Simulation summary

| Crystal | Symmetry | Functional | Unit-cell volume [Å³] | Number of atoms in the cell |
|---|---|---|---|---|
| Cd₃SeF₄ | Cc, No. 9 | r2SCAN | 566.4 | 32 |